Simulation summary

Crystal	Symmetry	System	Method	Remark	Result
Bi2SbAs3	Pmmn	-	r2SCAN+rVV10	-	Bi 6s partial density of states at the Fermi level per eV per Bi atom 0.012; Bi 6p partial density of states at the Fermi level per eV per Bi atom 0.15; Sb 5s partial density of states at the Fermi level per eV per Sb atom 0.028; Sb 5p partial density of states at the Fermi level per eV per Sb atom 0.12; As 4s partial density of states at the Fermi level per eV per As atom 0.016; As 4p partial density of states at the Fermi level per eV per As atom 0.084
AgCuZnSiTe4	No. 82	Si-site vacancy (V_{Si}), in the growth regime where the defect forms most readily	r2SCAN+rVV10 with HSE06 band edges	further charges may be stable	E_f(q = -2, EF = E_VBM) 2.71 eV; E_f(q = -3, EF = E_VBM) 3.71 eV; E_f(q = -4, EF = E_VBM) 5.11 eV
AgPdPt2O6	No. 65	-	r²SCAN	-	N(EF) with SOC 0.26 per eV per atom
C2H10CeCl3O3	No. 2	-	r2SCAN+rVV10	-	formation energy per atom -1.09 eV per atom
Cu2Zn0.25Fe0.75GeS4	No. 121	random solid solution	r²SCAN	-	average sphere-integrated spin moment magnitude per Fe atom 3.21 μ_B
Ag2HgGeTeS3	No. 8	-	HSE06	-	calculated energy gap 0.84 eV
magnesium cobalt diphosphate	No. 2	-	r2SCAN+U	-	formation energy per atom -2.46 eV per atom
Ag2SnTe3	Cmc21	holes	HSE06 with spin–orbit coupling	-	thermoelectric power (TEP) at 900 K with doping of 1e+18 per cubic centimetre -51 μV/K; thermoelectric power (TEP) at 900 K with doping of 1e+19 per cubic centimetre 296 μV/K; thermoelectric power (TEP) at 900 K with doping of 1e+20 per cubic centimetre 220 μV/K; thermoelectric power (TEP) at 900 K with doping of 1e+21 per cubic centimetre 81 μV/K
Ni11O18	C2/m	-	r2SCAN+U	-	formation energy per atom -0.85 eV per atom
Y3Rh2IrIn3	No. 189	193Ir Mössbauer spectroscopy	r²SCAN	-	δ(Ir) relative to metallic Ir 0.54 mm/s
Cs2Rb3CuSb2	R-3m	121Sb Mössbauer spectrum	r2SCAN+rVV10	-	chemical isomer shift of antimony with respect to InSb 1.14 mm/s; eQV_zz(Sb) -0.70 mm/s; principal component of the electric field gradient at the antimony site 1.59 ×10²¹ V/m²; asymmetry parameter of the electric field gradient at Sb 0.00
ordered Ga0.6Al0.4N	No. 36	-	r²SCAN	-	V/N 11.0 Å^3/atom